R8 Sn was studied in PET-OMat-S (machine-learned potential), where its cell volume V (hexagonal axes) equals 773.2 Å³, its number of atoms in the cell equals 24 and its volume per atom equals 32.22 Å³.

Pd₅Pt₃ (I-4m2) was studied in PET-OMat-S (machine-learned potential), where its cell volume V (Z = 2) equals 245.5 Å³ and its volume per atom equals 15.35 Å³.

Within GGA-PBEsol, CsLaTe₂ (R3m) is found to have a cell volume V (hexagonal axes, Z = 3) of 501.8 Å³.

Within r²SCAN, FePd3H (Pm-3m) is found to have a cell volume V (5 atoms) of 60.70 Å³.

Within r2SCAN+rVV10, orthorhombic BaGeO₃ is found to have a cell volume V of 334.8 Å³ and a number of formula units Z of 4.

MoPt₂ (Cmcm) was studied in r²SCAN, where its cell volume V equals 181.9 Å³ and its number of atoms in the cell equals 12.

Within r2SCAN+D3(BJ), CO₂ (R-3c) is found to have a cell volume V (hexagonal axes) of 972.9 Å³ and a number of atoms in the cell of 72.

Within r2SCAN+rVV10, InAsO4·H2O (P-1) is found to have a cell volume V (18 atoms) of 192.6 Å³.

Within MACE-MPA-0 (machine-learned potential), Ba₂O₉PbSn₃ (P4/mmm) is found to have a cell volume V (15 atoms) of 216.6 Å³ and a volume per atom of 14.44 Å³.

Within GGA-PBEsol, SrLaI5 (C2/c) is found to have a cell volume V of 1045 Å³ and a number of atoms in the cell of 28.

Within r2SCAN+U, CoO₈P₂SrZn (P-1) is found to have a cell volume V (Z = 2) of 309.1 Å³ and a volume per atom of 11.89 Å³.

TiZn2 (Fd-3m) was studied in rev-vdW-DF2, where its cell volume V equals 356.5 Å³ and its number of formula units Z equals 8.

Within PET-OMAD-S (machine-learned potential), ordered CaS₀.₅Te₀.₅ (R3m) is found to have a cell volume V (hexagonal axes) of 430.1 Å³ and a number of atoms in the cell of 12.

Within r²SCAN, Hf₂KO₆Sm (Pmn2₁) is found to have a cell volume V (20 atoms) of 266.0 Å³ and a volume per atom of 13.30 Å³.

Within GGA-PBEsol, Sr2Ag2HfSe5 (C2/m) is found to have a cell volume V of 485.1 Å³ and a number of formula units Z of 2.

BN (P6₃mc) was studied in HSE06+D3, where its cell volume V (8 atoms) equals 45.92 Å³.